Simulation summary

In experiments on CoSi (P213), the Sommerfeld coefficient is 1.3 mJ/(mol K²). PBEsol+DMFT predicts that CoSi (cobalt monosilicide) (Pnma) has an electronic specific-heat coefficient γ of 4.628 mJ/(mol K²).

PBEsol+DMFT predicts that Co3CuAl3 (R3m) (+1.5% uniaxial strain along [0001]) has an electronic specific-heat coefficient γ of 55.811 mJ/(mol K²).

DFT (r2SCAN) gives BaZn(CO3)F2 (P63/m) a vibrational entropy at 50 K of 16.8 J/(mol K), a vibrational entropy at 100 K of 56.0 J/(mol K), a vibrational entropy at 200 K of 128.8 J/(mol K), a vibrational entropy at 298 K of 183.2 J/(mol K), a vibrational entropy at 600 K of 296.8 J/(mol K) and a vibrational entropy at 1000 K of 390.4 J/(mol K).

PBEsol+DMFT gives a Rh₃CoGa₄(110) slab (P4/mmm) (4.2-Å-thick slab) an electronic specific-heat coefficient γ of 52.448 mJ/(mol K²).

Experiment gives NbSe2 (P63/mmc) a Sommerfeld coefficient of 20.49 mJ/(mol K²) and a band gap of 0 eV (2H, a metal, no gap). r²SCAN+DMFT on the frontier bands at 600 K, paramagnetic gives 2H-niobium diselenide a mass enhancement from frontier-band DMFT of 1.1, a Sommerfeld coefficient γ per formula unit from DMFT on the frontier bands of 7.7 mJ/(mol K²), a band gap in the paramagnetic state (frontier-band DMFT) of 0.0 eV and a persistent local magnetic moment along one axis in the paramagnetic state (frontier-band DMFT) of 0.3 μ_B.

DFT (r2SCAN) gives Y₁₂Al₇As (I4/mcm) a hull distance of 0.0 meV atom⁻¹, a cohesive energy per atom of 4.41 eV per atom, a total density of states (TDOS) at E_F of 0.44 per eV per atom, an unrenormalized Sommerfeld coefficient γ_0 of 20.8 mJ/(mol K²) and a crystallographic density D_x of 4.23 g/cm^3.

PBEsol+DMFT gives ScZrTi₂Sb₂ (I4mm) an electronic specific-heat coefficient γ of 15.342 mJ/(mol K²).

DFT (r2SCAN) gives W3Ni2Ir2 (Cmmm) a hull distance of 68 meV atom⁻¹, a cohesive energy per atom of 6.92 eV per atom, a total density of states (TDOS) at E_F of 0.55 per eV per atom, an unrenormalized Sommerfeld coefficient γ_0 of 9.03 mJ/(mol K²), a crystallographic density D_x of 18.23 g/cm^3 and a heat of formation with spin-orbit effects included of -0.131 eV per atom.